First-principles data

La4PtGa3 [Pmm2] / DFT-r2SCAN / La 5d PDOS at E<sub>F</sub> (states/eV/La atom): 0.97 / La 4f PDOS at E<sub>F</sub> (states/eV/La atom): 0.10 / Pt 5d PDOS at E<sub>F</sub> (states/eV/Pt atom): 0.21 / Ga 4s PDOS at E<sub>F</sub> (states/eV/Ga atom): 0.019 / Ga 4p PDOS at E<sub>F</sub> (states/eV/Ga atom): 0.56
Ga<sub>2</sub>NAs [P3m1] / DFT-r2SCAN / lattice parameter a: 3.584 Å / unit cell dimension c: 6.000 Å / calculated density: 5.681 g cm⁻³ / mean nearest-neighbour distance: 2.092 Å / minimum first-shell distance around As: 2.334 Å / maximum distance from As to its first-shell neighbors: 2.451 Å
lead dioxide (PbO<sub>2</sub>) [Pnma] / DFT-r2SCAN / calculated density: 9.93 g cm⁻³ / energy relative to competing phases: 65 meV per atom / E<sub>coh</sub>: 3.73 eV atom⁻¹ / DOS at the Fermi level: 0.02 per eV per atom; vs lab value: PbO2 (P42/mnm): density = 9640 kg/m³ (298 K); PbO2 (tetragonal, P42/mnm): cohesive energy = 3.3235 eV per atom (0 K)
wurtzite BeS [P63mc] / DFT (LDA) / calculated E<sub>g</sub>: 3.4 eV; vs lab value: BeS (F-43m): band gap = 5.5 eV
Nb14RhGa [Cmmm] / DFT-r2SCAN / heat of formation: -0.1 eV atom⁻¹
SrFeAuP [P4/nmm] / DFT-r2SCAN / calculated E<sub>g</sub>: 0.0 eV
Hg<sub>2</sub>Ta<sub>3</sub>Se<sub>6</sub> [Pc] / r2SCAN+rVV10 (remark: the magnetic order is undecided) / maximum local moment m<sub>max</sub>: 0.34 μB / saturation magnetic polarisation J<sub>s</sub>: 0.09 T / magnitude of the spin polarisation of the Fermi-level density of states: 42 % / energy of the lowest non-ferromagnetic order relative to the ferromagnetic state: 2 meV per magnetic atom
PdPt3As [Cmcm] / DFT-r2SCAN / DOS at E<sub>F</sub>: 0.47 per eV per atom
Cs2CaSnF6 [Fm-3m] / HSE06+D3 / calculated direct gap E<sub>g</sub>^dir: 5.62 eV / calculated density: 4.56 g cm⁻³ / energy relative to competing phases: 75 meV per atom
Sc<sub>2</sub>InSe [R3m] / DFT-r2SCAN / log-log slope of magnetic moment versus volume: 2.99 / bulk modulus B: 72.1 GPa
bcc tantalum(100)/wurtz-stannite Cu<sub>2</sub>HgSiSe<sub>4</sub>(010) contact / r2SCAN+rVV10 with HSE06 band edges (remark: this method failed a lab check: a barrier's change between two metals on one substrate) / Schottky barrier to the conduction band: 0.268 eV / Schottky barrier to the valence band: 0.772 eV
CaNi3Ga2 [P6/mmm] / DFT-r2SCAN / maximum phonon energy: 39 meV
Ca<sub>2</sub>Ir<sub>4</sub>PtB<sub>4</sub> [Fmmm] / DFT-r2SCAN / bandgap calculated with spin–orbit coupling (SOC): 0.00 eV
AgCrHfS<sub>4</sub> [P2/m] / DFT-r2SCAN / sulfur 3p band centre (filled states only, valence band top at zero): -3.10 eV
Ag<sub>2</sub>MgSiSeS<sub>3</sub> [Cm], (010) slab / the study of adsorption in HSE06+D4 (starting from r2SCAN's structures) / energy of adsorption of CO from the D4-corrected HSE06 hybrid functional: -0.69 eV
Ba3TiTa4O15 [P4/mbm] / DFT-r2SCAN / d<sub>NN</sub>(Ta–O): 1.90 Å / d<sub>NN</sub>(Ti–O): 1.96 Å / d<sub>NN</sub>(Ba–O): 2.78 Å
Y<sub>4</sub>GeO<sub>8</sub> [Pnma], point defect Mg<sub>Y</sub>, Wyckoff position 8d at (0.1, 0.01, 0.53) / r2SCAN with HSE06 band edges / ZPL energy for electron capture by the 0 charge state: 3.94 eV / relaxation energy for electron capture in charge state 0: 1.61 eV / average phonon energy for electron capture in charge state 0: 54 meV / lower bound on the HR factor for electron capture at charge 0: 29.9 / classical barrier for nonradiative electron capture in the 0 charge state: 0.84 eV / PL peak position for radiative electron capture by the 0 charge state: 2.33 eV
Zr<sub>2</sub>NiGa<sub>8</sub> [P4/mmm] / DFT-r2SCAN / bare conduction-electron plasma energy E<sub>p</sub>: 4.77 eV / minimum principal-axis bare plasma energy ħω_p,min: 3.45 eV / lowest volume plasmon energy E<sub>p</sub>: 15.22 eV / plasmonic quality factor −ε<sub>1</sub>/ε<sub>2</sub> at 633 nm: 0.12 / total solar absorptance of an opaque surface: 35 % / VLT (10 nm film): 21 %
LaY<sub>2</sub>Ga [Pmm2] / DFT-r2SCAN (remark: doubtful: it relaxed to a cell whose proportions differ from the given one's by over 8%) / lowest zone-centre optic mode frequency (negative when imaginary): 71.87 cm^-1
Ba<sub>3</sub>Al<sub>2</sub>HfO<sub>8</sub> [P-3m1] / DFT-r2SCAN / V<sub>zz</sub> at the Al nucleus: -3.07 ×10²¹ V/m² / asymmetry parameter η of the Al EFG tensor: 0.00 / Al NQCC (absolute value): 10.9 MHz / highest Al NQR frequency: 3.26 MHz / V<sub>zz</sub> at the Hf nucleus: -4.46 ×10²¹ V/m² / asymmetry parameter η of the Hf EFG tensor: 0.00
scandium dioxide (ScO<sub>2</sub>) [C2/m], at a temperature of 300 K / DFT-r2SCAN / median MFP of heat-carrying phonons: 27 nm / median group velocity of heat-carrying phonons: 4.4 km s⁻¹ / median relaxation time τ of the heat carriers: 5.8 ps
rubidium potassium plutonium fluoride (RbK2PuF6) [No. 14] / r2SCAN+U / average Bader volume per Rb atom: 27.1 Å3 / average Bader volume per K atom: 20.4 Å3 / average Bader volume per Pu atom: 19.5 Å3 / average Bader volume per F atom: 18.8 Å3
C<sub>6</sub>H<sub>6</sub>AgLiN<sub>4</sub> [P2<sub>1</sub>/c] / r2SCAN+rVV10 / formation energy relative to the convex hull: 265 meV per atom / E<sub>coh</sub>: 4.69 eV atom⁻¹ / calculated density: 1.87 g cm⁻³
LiHfNO [Pmmn] / DFT-r2SCAN / lowest zone-centre optic mode frequency (negative when imaginary): 95.17 cm^-1 / relative permittivity ε<sub>r</sub> (electronic contribution, averaged over directions): 5.567 / directionally averaged long-wavelength refractive index: 2.360
La<sub>6</sub>SbS<sub>4</sub> [Cmcm] / r2SCAN+rVV10 / net magnetization: 0.0 Bohr magnetons per atom
Ba<sub>4</sub>Rh<sub>6</sub>O<sub>19</sub> [I23], wavelength: 633, thickness: 10 / DFT-r2SCAN / lowest principal plasma energy: 0.80 eV / middle principal plasma frequency normalised by the highest: 1 / R at 633 nm: 18 % / plasmonic quality factor −ε<sub>1</sub>/ε<sub>2</sub> at 633 nm: 0.00 / L* colour parameter: 50 / a*: 1
BaBi2O6 [P-31m], K on Ba's site / r2SCAN with HSE06 band edges / ZPL energy for electron capture by the 0 charge state: 1.87 eV / relaxation energy for electron capture in charge state 0: 0.97 eV / average phonon energy for electron capture in charge state 0: 45 meV / lower bound on the HR factor for electron capture at charge 0: 21.3 / classical barrier for nonradiative electron capture in the 0 charge state: 0.21 eV / PL peak position for radiative electron capture by the 0 charge state: 0.91 eV
ordered ZrS<sub>1.5</sub>Te<sub>0.5</sub> [P3m1], (0001)-plane biaxial strain: +0.5% / rVV10 / lowest zone-centre optic mode frequency (negative when imaginary): 26.20 cm^-1
TiVAl<sub>2</sub> [I4/mmm] / DFT-r2SCAN / C<sub>abs</sub>/V of a small sphere in water (400–700 nm): 14 μm²/μm³ / C<sub>abs</sub>/V of a small sphere in water (700–1350 nm): 5.1 μm²/μm³
Y<sub>3</sub>FeGe<sub>3</sub> [C2/m] / DFT-r2SCAN / average Bader volume per Y atom: 16.7 Å3 / average Bader volume per Fe atom: 16.4 Å3 / average Bader volume per Ge atom: 27.0 Å3
bixbyite In2O3 [Ia-3], Mo on In's site next to interstitial O / PBE0 / ε(+/3+) − E<sub>v</sub>: 1.55 eV / ε(0/+) − E<sub>v</sub>: 2.69 eV
amorphous Hf<sub>0.51</sub>Sc<sub>0.49</sub>O<sub>1.755</sub> / r2SCAN+rVV10 (remark: a learned potential made the glass) / mass density (ρ): 7.02 g cm⁻³